{"formula": "Mn1 Sc2 Zn1", "sg": "P4/mmm, No. 123", "xc": "r2SCAN", "calculated band gap [eV]": 0.00}
{"formula": "As1 Ga1 In3 Sb3(11-20)", "sg": "R3m, No. 160", "case": "slab thickness = 11.2 Å", "xc": "PBEsol", "surface ionization energy [eV]": 4.61}
{"formula": "Al1 Ca2 Ni4 Sn3", "sg": "P-4m2, No. 115", "xc": "r2SCAN", "electrons per atom (filled shells, Ni 3d)": 9.0, "band centre from the Fermi level (filled shells, Ni 3d) [eV]": -1.76, "electrons per atom (filled shells, Al 3p)": 2.4, "band centre from the Fermi level (filled shells, Al 3p) [eV]": -3.05, "electrons per atom (filled shells, Sn 5s)": 1.5, "band centre from the Fermi level (filled shells, Sn 5s) [eV]": -7.80}
{"formula": "Ce2 O3 S1", "sg": "Pn-3m, No. 224", "xc": "r2SCAN", "remark": "doubtful: the cell and its end members may not have kept one structure", "energy of mixing from CeO2 and CeS2 in the Fm-3m structure [meV/atom]": 439}